First-principles data

compound	symmetry	lab value	method	remark	formation energy per atom [eV/atom]
tetragonal TiScMnO5	No. 99	-	r²SCAN+U	-	-2.86
orthorhombic NiCoZrHf	No. 38	-	SCAN+rVV10	doubtful: it includes the strain energy of another functional's geometry	-0.44
orthorhombic Y6GeS4	No. 63	-	r²SCAN	-	-1.87
monoclinic Mo4W2Ta2Ti	No. 12	-	r²SCAN	-	-0.14
orthorhombic Zn3Ca2	No. 71	-	r²SCAN	-	-0.29
orthorhombic Zn6Pd38As	No. 38	-	r²SCAN	-	-0.20
matlockite-type BaBrF	No. 129	-	r²SCAN+rVV10	-	-3.48
triclinic ScPtTmO5	No. 1	-	r²SCAN	-	-2.71
monoclinic AuBaSbTe3	No. 11	-	r²SCAN+rVV10	-	-0.72
tetragonal Nd4Si2O7Te2S	No. 141	-	r²SCAN	-	-2.97
Zn2Nb2Se5	P-3m1	-	r²SCAN+rVV10	-	-0.76
tetragonal SnCa2SbN	No. 123	-	r²SCAN	-	-0.76
trigonal Mo2PmCsO8	No. 164	-	r²SCAN	-	-2.59
Cu2CdZn3Ga2S8	P1	-	r²SCAN	-	-0.81
tetragonal PbMg2SrGe	No. 107	-	GGA-PBEsol	-	-0.40
monoclinic Sr4CaSe3S2	No. 8	-	r²SCAN+SOC	doubtful: it includes the strain energy of another functional's geometry	-2.40
monoclinic C24H14	No. 14	-	r²SCAN+rVV10	-	0.03
rhombohedral Sc2MgO	No. 160	-	HSE	-	-1.47
orthorhombic AlGaCo4U4	No. 47	-	r²SCAN	-	-0.15
rhombohedral HfBi2BaO6	No. 146	-	r²SCAN	-	-2.38
orthorhombic IrYGe	No. 62	-	r²SCAN	-	-1.02
cubic ReTeS	No. 216	-	r²SCAN	-	-0.45
SOCl2	P21/m	-	PBEsol+D3	doubtful: it relaxed to a cell whose proportions differ from the given one's by over 8%	-0.74
LiCd2AlTe4	I-42m	-	r²SCAN	-	-0.71
orthorhombic AlBeNa3Si2O8	No. 18	-	r²SCAN	-	-2.83
orthorhombic NiPtGeSi	No. 25	-	GGA-PBEsol	-	-0.41
orthorhombic Al2GaP3	No. 20	-	GGA-PBEsol	-	-0.52
rhombohedral Co6Nb2Ta5	No. 166	-	r²SCAN	-	-0.13
hexagonal Rh2Zr	No. 194	-	r²SCAN	-	-0.79
trigonal YTl3As2O6	No. 164	-	r²SCAN	-	-1.70
NbTi2SnS8	P3m1	-	r²SCAN+rVV10	-	-1.23
hexagonal MoBr3	No. 193	MoBr3 (phase not stated): formation enthalpy = -283.7 kJ/mol, or -0.7351 eV/atom (298.15 K, equilibrium measurements)	r²SCAN+U+rVV10	-	-0.86